DFT results

cubic HfRuIrGa (space group F4̄3m, #216) by r²SCAN => interband ε2 (0.5 eV) 14, interband ε2 (0.75 eV) 12, interband ε2 (1 eV) 16, interband ε2 (1.25 eV) 24, interband ε2 (1.5 eV) 24, interband ε2 (2 eV) 26
monoclinic PtAu₂Sn₂Ge₂ (space group C2/m, #12) by r²SCAN (remark: metallic, and in good metals electrons carry most of the heat) => bulk over shear modulus 3.01, longitudinal sound speed 3.47 km/s, transverse sound speed 1.67 km/s, mean sound speed 1.87 km/s, Debye temperature 203 K, minimum lattice thermal conductivity 0.50 W/(m K)